Simulation summary

DFT (PBEsol) run on cubic Cu3BeS4 in P-43m finished: VRH Poisson's ratio = 0.354, longitudinal sound velocity vl (polycrystalline) = 5.719 km/s, transverse acoustic velocity vT in polycrystalline form = 2.715 km/s, ΘD (elastic) = 360.1 K